PBEsol gives InSn (I41/amd) a cell volume of 208.5 Å³ and a number of formula units Z of 4. LDA predicts that ZnSc2SiO6 (#87) has a volume of the unit cell of 186.9 Å³ and a number of atoms in the cell of 20. PBEsol gives LiScTe2 (R-3m) a volume of the unit cell (hexagonal axes) of 299.8 Å³, a number of atoms in the cell of 12 and a volume per atom of 24.98 Å³. r2SCAN gives intermetallic Sc2FeRh5 (#55) a unit cell volume (Z = 2) of 236.5 Å³ and a volume per atom of 14.78 Å³. PBE predicts that Li2NiP2O7 (Imma) has a unit cell volume of 595.2 Å³ and a number of atoms in the cell of 48. r2SCAN predicts that Au2InPd7Sn2 (Cm) has a unit cell volume (24 atoms) of 401.9 Å³ and a volume per atom of 16.75 Å³. r2SCAN+rVV10 predicts that intermetallic PtIn (#191) has a cell volume (Z = 3) of 121.6 Å³ and a volume per atom of 20.27 Å³. r2SCAN gives titanium tantalum nitride (Ti4TaN5) (#194) a cell volume V (20 atoms) of 194.0 Å³. PET-OMat-S (machine-learned potential) gives WHfZrO6 (P312) a volume of the unit cell of 112.2 Å³ and a number of formula units Z of 1. PBE predicts that SbNbO4 (Pmn21) has a volume of the unit cell (12 atoms) of 233.0 Å³. PBE predicts that Heusler Au2ZrIn (#225) has a unit-cell volume (Z = 4) of 317.1 Å³. r2SCAN predicts that titanium nickel silicide (Ti4Ni4Si7) (#139) has a volume of the unit cell (Z = 4) of 767.4 Å³ and a volume per atom of 12.79 Å³. r2SCAN predicts that NaMgBN2 (#129) has a unit cell volume of 149.6 Å³, a number of atoms in the cell of 10 and a volume per atom of 14.96 Å³. r2SCAN gives HoTaB4 (P6/mmm) a volume of the unit cell (Z = 1) of 61.32 Å³. PET-OMAD-S (machine-learned potential) gives BeCu2GeSeS3 (#8) a unit cell volume (Z = 2) of 280.4 Å³ and a volume per atom of 17.53 Å³. r2SCAN+rVV10 predicts that TlBr2Cl (#52) has a unit cell volume (16 atoms) of 477.8 Å³.